{"compound": "Mg7NiSi4O16", "space_group": "P-1", "system": "600 K", "method": "r²SCAN+U", "median group velocity of heat-carrying phonons along the direction of lowest thermal conductivity [km s⁻¹]": 3.1, "median phonon lifetime (heat-carrying modes, minimum-κ direction) [ps]": 3.9}
{"compound": "NaRuCl6", "space_group": "R-3m", "method": "HSE06", "calculated bandgap [eV]": 1.7}
{"compound": "C10H15As5Cu2FeI2", "space_group": "P-1", "method": "r²SCAN+rVV10", "energy above hull (E_hull) [meV/atom]": 80, "atomization energy per atom [eV per atom]": 4.20, "ρ [g cm⁻³]": 3.29, "formation energy E_f calculated with spin–orbit coupling (SOC) [eV per atom]": -0.093}
{"compound": "SrSiO3", "space_group": "Pna2_1", "system": "600 K", "method": "r2SCAN", "cubic-to-harmonic force ratio in percent at classical thermal displacements": 19, "percentage contribution of four-phonon processes to the scattering of heat-carrying phonons": 23, "percentage contribution of tunneling to thermal conductivity": 20}
{"compound": "TiW", "space_group": "C2/m", "method": "r2SCAN", "ρ [g cm⁻³]": 11.74, "energy relative to competing phases [meV/atom]": 90, "atomization energy per atom [eV per atom]": 6.29, "density of states at the Fermi level [per eV per atom]": 0.99}
{"compound": "cubic GaAs(110)/cubic Rb2S(110) interface, fit 2", "method": "r²SCAN+rVV10 with HSE06 band edges", "valence band step from Rb2S to GaAs [eV]": 1.36, "conduction band step from Rb2S to GaAs [eV]": -0.293}
{"compound": "DyAlGe", "space_group": "Cmcm", "method": "r2SCAN", "reflectance at 450 nm [%]": 53, "reflectance at 550 nm [%]": 51, "reflectance at 633 nm [%]": 54, "reflectance at 650 nm [%]": 54}
{"compound": "SmMo6S8", "space_group": "R-3", "method": "r2SCAN", "reflectance at 450 nm [%]": 40, "reflectance at 550 nm [%]": 45, "reflectance at 633 nm [%]": 45, "reflectance at 650 nm [%]": 45}
{"compound": "Ag4GeSb3Te8", "space_group": "R-3m", "method": "r²SCAN+rVV10", "E_form [eV per atom]": -0.1}
{"compound": "SnMoO2", "space_group": "P2/c", "method": "r²SCAN+U", "calculated bandgap [eV]": 0.0}
{"compound": "LaCo2Ru", "space_group": "R-3m", "method": "r2SCAN", "N(EF) [per eV per atom]": 0.78}
{"compound": "Ba2LaIr", "space_group": "R3m", "method": "r2SCAN", "calculated fundamental gap including spin–orbit effects [eV]": 0.00}
{"compound": "AgIn4Bi", "space_group": "C2/m", "method": "r2SCAN", "per-atom electron population of the occupied Ag(4d) states": 9.8, "centroid of the occupied Ag 4d PDOS (EF = 0) [eV]": -5.50, "per-atom electron population of the occupied In(5s) states": 1.4, "centroid of the occupied In 5s PDOS (EF = 0) [eV]": -4.80, "per-atom electron population of the occupied In(5p) states": 1.8, "centroid of the occupied In 5p PDOS (EF = 0) [eV]": -3.43}
{"compound": "K4Nb6O17", "space_group": "Pna2_1", "method": "revPBE", "E_form [eV per atom]": -2.5}
{"compound": "Co5MnO12", "space_group": "C2/m", "method": "r²SCAN+U+rVV10", "compression modulus [GPa]": 80}
{"compound": "TiVTe4", "space_group": "C2/m", "method": "r²SCAN+rVV10", "E_form [eV per atom]": -0.6}
{"compound": "MgCrO4", "space_group": "Cmcm", "system": "O vacancy, on the 8f position with (x, y, z) = (0, 0.25, 0.04)", "method": "HSE06", "remark": "further charges may be stable", "transition level ε(2+/1+) measured from the VBM [eV]": 1.33, "transition level ε(2+/1+) measured down from the CBM [eV]": 2.45}
{"compound": "AuBe", "space_group": "P213", "system": "(110) surface, ending in Be over AuBe", "method": "r2SCAN", "outward displacement of the outermost Be atoms relative to the slab centre [angstrom]": -0.41}
{"compound": "MgAlCrS4", "space_group": "Imma", "method": "r2SCAN", "energy above hull (E_hull) [meV/atom]": 5, "atomization energy per atom [eV per atom]": 4.26, "ρ [g cm⁻³]": 2.92}
{"compound": "Rb3K2US6", "space_group": "C2/m", "method": "r²SCAN+rVV10", "magnetic moment per atom [μ_B/atom]": 0.1}
{"compound": "SrCa5Ag6", "space_group": "P2/m", "method": "r2SCAN", "shortest Ca–Ag distance [angstrom]": 3.14, "shortest Sr–Ag distance [angstrom]": 3.29}
{"compound": "LiB2N2H11", "space_group": "P2_1/c", "system": "holes", "method": "HSE06+SOC", "Seebeck coefficient (1e+18 cm⁻³ doping, 300 K) [μV K⁻¹]": 735, "Seebeck coefficient (1e+19 cm⁻³ doping, 300 K) [μV K⁻¹]": 536, "Seebeck coefficient (1e+20 cm⁻³ doping, 300 K) [μV K⁻¹]": 340, "Seebeck coefficient (1e+21 cm⁻³ doping, 300 K) [μV K⁻¹]": 160}
{"compound": "Ba2Bi2O5", "space_group": "P4/mmm", "system": "electrons", "method": "r²SCAN+SOC", "remark": "The undoped crystal's own electrons and holes change the coefficient by 10 μV/K or more up to 10²⁰ per cm³ at 300 K, up to 10²⁰ at 600 K and up to 10²¹ at 900 K, and the second set's often at heavier doping and lower temperature too. Those values hang on the overlap, and on giving electrons and holes the same relaxation time. r2SCAN can close a real gap. HSE06 gives these bands no gap", "maximum power factor divided by relaxation time at 300 K [×10¹⁰ W/(m K² s)]": 2.4, "maximum power factor divided by relaxation time at 600 K [×10¹⁰ W/(m K² s)]": 8.3, "maximum power factor divided by relaxation time at 900 K [×10¹⁰ W/(m K² s)]": 16}
{"compound": "cubic BeTe(110) covered by tetragonal Mo3B2(100)", "method": "r²SCAN+rVV10 with HSE06 band edges", "remark": "this method failed a lab check: a barrier's change between two metals on one substrate", "Ec − EF at the interface [eV]": 1.60, "EF − Ev at the interface [eV]": 0.786}